Simulation summary

* SnGeS₂ (#11): vdW-DF3-opt2 unit cell volume 181.3 Å³, number of formula units Z 2
* Sr₂GdAlO₅ (#69): r²SCAN volume of the conventional unit cell 978.5 Å³, number of formula units Z 8
* YBCO (Ba2YCu3O7): revPBE volume of the unit cell 182.1 Å³, number of atoms in the cell 13, volume per atom 14.01 Å³
* Sc3Al2N5 (C2/m): r²SCAN cell volume 205.2 Å³, number of formula units Z 2